Computed values

[r2SCAN] LiCuF2 (R-3m): volume of the unit cell (hexagonal axes, 12 atoms) = 123.7 Å³
[r2SCAN] ScZr2Sn (P4/mmm, #123): volume of the conventional unit cell = 89.32 Å³, number of atoms in the cell = 4
[SevenNet-l3i5 (machine-learned potential)] ordered Sn0.5Ge0.5O2 (P-421m, #113): unit cell volume (12 atoms) = 133.9 Å³
[r2SCAN] ZrCu8 (I4/mmm, #139): unit cell volume = 230.8 Å³, number of formula units Z = 2
[PBE+D3(BJ)] NbPtSe2Te2 (P2/m, #10): unit cell volume = 143.7 Å³, number of atoms in the cell = 6, volume per atom = 23.94 Å³
[MACE-MPA-0 (machine-learned potential)] WSiC2 (P3m1): cell volume (Z = 2) = 91.51 Å³
[HSEsol] Li8SiSe6 (I-4, #82): volume of the conventional unit cell (30 atoms) = 564.3 Å³
[r2SCAN+rVV10] V3WS6 (P6322, #182): cell volume V (20 atoms) = 328.4 Å³, volume per atom = 16.42 Å³
[r2SCAN+rVV10] Li4Zn5Si3 (P3m1, #156): unit cell volume = 177.6 Å³, number of formula units Z = 1
[r2SCAN] TiNb3C2P2 (P3m1, #156): volume of the unit cell = 107.0 Å³, number of formula units Z = 1, volume per atom = 13.37 Å³
[r2SCAN+rVV10] CsAg2BiS3 (P21/c, #14): unit cell volume = 733.9 Å³, number of formula units Z = 4, volume per atom = 26.21 Å³
[AM05] AgYZn4 (P6/mmm, #191): cell volume = 102.4 Å³, number of atoms in the cell = 6
[r2SCAN+rVV10] SrMgSn2Cl8 (P2/m, #10): unit cell volume = 337.3 Å³, number of atoms in the cell = 12
[LDA] MgHgZn2Se4 (I-42m, #121): cell volume V = 382.4 Å³, number of formula units Z = 2
[r2SCAN] cubic indium digermanate: volume of the unit cell = 923.5 Å³, number of atoms in the cell = 88
[r2SCAN+D3(BJ)-ATM] Na3LiCa4Tl4Sn4 (P-43m, #215): cell volume V (16 atoms) = 426.3 Å³
[vdW-DF3-opt2] HfZr2TiN4 (P-6m2, #187): cell volume = 89.97 Å³, number of atoms in the cell = 8
[PBE] Li2MnCo3O8 (R3m, #160): volume of the unit cell (hexagonal axes, Z = 3) = 394.2 Å³, volume per atom = 9.386 Å³
[PBEsol] half-Heusler NbCoSb: unit cell volume = 205.4 Å³, number of atoms in the cell = 12
[r2SCAN+SOC] AgCu3Au3 (I4mm, #107): cell volume V = 207.7 Å³, number of atoms in the cell = 14
[PBE] NiGaSi (F-43m, #216): volume of the unit cell = 171.8 Å³, number of formula units Z = 4, volume per atom = 14.32 Å³
[MACE-MPA-0+D3(BJ) (machine-learned potential)] C3H7NO2Se (P212121, #19): unit cell volume = 554.7 Å³, number of formula units Z = 4
[r2SCAN+D3(BJ)] Sn3Pt2S10 (P-3m1, #164): unit-cell volume = 316.0 Å³, number of formula units Z = 1
[r2SCAN] MoMnIrGe (F-43m, #216): conventional cell volume (Z = 4) = 224.8 Å³, volume per atom = 14.05 Å³
[PBEsol] CdHgTe2 (P4/mmm): cell volume = 108.3 Å³, number of formula units Z = 1
[LC-ωPBE] Zn2Si2As3P (C2, #5): unit cell volume (16 atoms) = 321.2 Å³
[r2SCAN+U] Mg30CoCrO32 (P4/mmm): unit cell volume (64 atoms) = 595.8 Å³
[MACE-MPA-0 (machine-learned potential)] In12P6BiSb4As (Cm, #8): cell volume V (Z = 2) = 1482 Å³
[HSE06] CsNa2Li3Bi2 (P3m1, #156): volume of the conventional unit cell (8 atoms) = 259.3 Å³
[PBEsol] Cu4SnGeTe6 (Cm, #8): unit cell volume = 650.8 Å³, number of atoms in the cell = 24
[r2SCAN] titanium diphosphate (P21/c, #14): cell volume V = 534.4 Å³, number of formula units Z = 4
[r2SCAN+rVV10] Tl2BaThBr8 (Pmmm): conventional cell volume (12 atoms) = 424.1 Å³